Simulation summary

crystal, symmetry, method, shear modulus of a randomly oriented polycrystal [GPa], isotropic Young's modulus [GPa], Poisson's ratio of a randomly oriented polycrystal, single-crystal elastic constant C11 [GPa], single-crystal elastic constant C12 [GPa], single-crystal elastic constant C13 [GPa]
ZrSiS, P4/nmm, HSEsol, 107, 259, 0.212, 293, 81.5, 84.8